We ran r2SCAN on K2U2O7 (#14) and found that its stiffness matrix element C44 is 33.5 GPa, its stiffness matrix element C55 is 34.8 GPa, its stiffness matrix element C66 is 39.9 GPa, its stiffness matrix element C15 is -8.6 GPa, its stiffness matrix element C25 is -23.9 GPa and its stiffness matrix element C35 is -21.4 GPa.

When Y6SnBi2Te3 (#12) is calculated with r²SCAN+rVV10, the stiffness matrix element C11 is 141 GPa, the stiffness matrix element C12 is 19.7 GPa, the stiffness matrix element C13 is 23.3 GPa, the stiffness matrix element C22 is 110 GPa, the stiffness matrix element C23 is 58.3 GPa and the stiffness matrix element C33 is 105 GPa.

We ran r2SCAN on ScMg2Ni9 (#166) and found that its stiffness matrix element C11 is 262 GPa, its stiffness matrix element C12 is 112 GPa, its stiffness matrix element C13 is 90.5 GPa, its stiffness matrix element C33 is 287 GPa, its stiffness matrix element C44 is 66.2 GPa and its stiffness matrix element C14 is 11.3 GPa.

We ran r2SCAN on NaBaScSi2O7 (#11) and found that its stiffness matrix element C44 is 30.3 GPa, its stiffness matrix element C55 is 57.9 GPa, its stiffness matrix element C66 is 52.2 GPa, its stiffness matrix element C15 is -18.2 GPa, its stiffness matrix element C25 is 2.9 GPa and its stiffness matrix element C35 is 1.6 GPa.

We ran r²SCAN+rVV10 on TlInP2Se6 (P-1) and found that its stiffness matrix element C24 is -1.6 GPa, its stiffness matrix element C25 is -0.5 GPa, its stiffness matrix element C26 is -3.4 GPa, its stiffness matrix element C34 is 9.3 GPa, its stiffness matrix element C35 is -3.2 GPa and its stiffness matrix element C36 is 2.2 GPa.

We ran r2SCAN on Ti6GeSb2 (#189) and found that its stiffness matrix element C11 is 215 GPa, its stiffness matrix element C12 is 107 GPa, its stiffness matrix element C13 is 80.3 GPa, its stiffness matrix element C33 is 186 GPa and its stiffness matrix element C44 is 67.3 GPa.

When LaNi6Zn6 (#71) is calculated with r2SCAN, the stiffness matrix element C11 is 219 GPa, the stiffness matrix element C12 is 88.8 GPa, the stiffness matrix element C13 is 91.6 GPa, the stiffness matrix element C22 is 251 GPa, the stiffness matrix element C23 is 60.6 GPa and the stiffness matrix element C33 is 239 GPa.

When Ca2Pd2As (#71) is calculated with r2SCAN, the stiffness matrix element C11 is 161 GPa, the stiffness matrix element C12 is 72.0 GPa, the stiffness matrix element C13 is 31.0 GPa, the stiffness matrix element C22 is 161 GPa, the stiffness matrix element C23 is 36.4 GPa and the stiffness matrix element C33 is 120 GPa.

When Mg5Pd2Zn5 (#71) is calculated with r2SCAN, the stiffness matrix element C44 is 41.0 GPa, the stiffness matrix element C55 is 55.9 GPa and the stiffness matrix element C66 is 18.4 GPa.

When MgFeV(P2O7)2 (#1) is calculated with r²SCAN+U, the stiffness matrix element C11 is 148 GPa, the stiffness matrix element C12 is 48.2 GPa, the stiffness matrix element C13 is 44.4 GPa, the stiffness matrix element C22 is 134 GPa, the stiffness matrix element C23 is 49.8 GPa and the stiffness matrix element C33 is 113 GPa.

We ran r2SCAN on Y2ScRhGa3Sn2 (#38) and found that its stiffness matrix element C11 is 165 GPa, its stiffness matrix element C12 is 61.8 GPa, its stiffness matrix element C13 is 45.5 GPa, its stiffness matrix element C22 is 124 GPa, its stiffness matrix element C23 is 59.6 GPa and its stiffness matrix element C33 is 107 GPa.

When LiInSe2 (#166) is calculated with r2SCAN, the stiffness matrix element C11 is 106 GPa, the stiffness matrix element C12 is 29.7 GPa, the stiffness matrix element C13 is 19.0 GPa, the stiffness matrix element C33 is 69.7 GPa, the stiffness matrix element C44 is 22.1 GPa and the stiffness matrix element C14 is -1.6 GPa.

We ran r²SCAN+U on Li2NiO3 (#12) and found that its stiffness matrix element C11 is 309 GPa, its stiffness matrix element C12 is 75.2 GPa, its stiffness matrix element C13 is 53.3 GPa, its stiffness matrix element C22 is 311 GPa, its stiffness matrix element C23 is 51.6 GPa and its stiffness matrix element C33 is 237 GPa.

When Sc6Mg5Al (#65) is calculated with r2SCAN, the stiffness matrix element C11 is 125 GPa, the stiffness matrix element C12 is -3.1 GPa, the stiffness matrix element C13 is 47.1 GPa, the stiffness matrix element C22 is 124 GPa, the stiffness matrix element C23 is 46.5 GPa and the stiffness matrix element C33 is 75.3 GPa.

When HoSnGe (Cmcm) is calculated with r2SCAN, the stiffness matrix element C44 is 43.7 GPa, the stiffness matrix element C55 is 76.8 GPa and the stiffness matrix element C66 is 50.5 GPa.

When Ba2CaMnO6 (#15) is calculated with r²SCAN+U, the stiffness matrix element C44 is 61.7 GPa, the stiffness matrix element C55 is 71.2 GPa, the stiffness matrix element C66 is 53.1 GPa, the stiffness matrix element C15 is -16.4 GPa, the stiffness matrix element C25 is 17.4 GPa and the stiffness matrix element C35 is 0.0 GPa.

We ran r2SCAN on Sr4Zn3Si5 (#187) and found that its stiffness matrix element C11 is 114 GPa, its stiffness matrix element C12 is 37.5 GPa, its stiffness matrix element C13 is 24.8 GPa, its stiffness matrix element C33 is 90.5 GPa and its stiffness matrix element C44 is 38.2 GPa.

When Zr2NiPt (#11) is calculated with r2SCAN, the stiffness matrix element C44 is 80.6 GPa, the stiffness matrix element C55 is 31.1 GPa, the stiffness matrix element C66 is 85.5 GPa, the stiffness matrix element C15 is 25.1 GPa, the stiffness matrix element C25 is -7.6 GPa and the stiffness matrix element C35 is -11.8 GPa.

When AsP (P21/m) is calculated with r²SCAN+rVV10, the stiffness matrix element C44 is 58.9 GPa, the stiffness matrix element C55 is 10.1 GPa, the stiffness matrix element C66 is 9.1 GPa, the stiffness matrix element C15 is -0.2 GPa, the stiffness matrix element C25 is -1.7 GPa and the stiffness matrix element C35 is -0.3 GPa.

When Ag6SbF12 (#148) is calculated with r2SCAN, the stiffness matrix element C15 is 0.0 GPa.

When Sr5Bi2Sb2 (#64) is calculated with r²SCAN+rVV10, the stiffness matrix element C44 is 15.9 GPa, the stiffness matrix element C55 is 24.6 GPa and the stiffness matrix element C66 is 9.3 GPa.

We ran r2SCAN on BaSrPdAu (#38) and found that its stiffness matrix element C44 is 17.4 GPa, its stiffness matrix element C55 is 22.8 GPa and its stiffness matrix element C66 is 23.3 GPa.

When SmTiO3Cl (#12) is calculated with r2SCAN, the stiffness matrix element C46 is 2.7 GPa.

When ZnGaAl4 (#11) is calculated with r2SCAN, the stiffness matrix element C11 is 118 GPa, the stiffness matrix element C12 is 61.0 GPa, the stiffness matrix element C13 is 69.6 GPa, the stiffness matrix element C22 is 130 GPa, the stiffness matrix element C23 is 65.1 GPa and the stiffness matrix element C33 is 129 GPa.